DFT results

formula & space group & case & method & remark & conductivity mass at 300 K (a) [m_e] & conductivity mass at 300 K (c) [m_e] \\
\hline
Bi2O2Se & I4/mmm & holes & PBEsol on HSE06 bands with spin–orbit coupling & The mobility isn't shown to be converged with the carriers' mesh of wavevectors; Its two meshes differ by a factor of 1.5 or more, so the mobility and what follows from it may be far off; The power factor isn't converged with the carriers' mesh of wavevectors & 0.80 & 23 \\
1T-ZrS2 & P-3m1 & electrons & PBEsol on HSE06 bands & - & 0.54 & 2.3 \\
ilmenite-type zinc metagermanate & R$\bar{3}$ & n-type conduction & PBEsol on HSE06 bands & - & 0.27 & 0.28 \\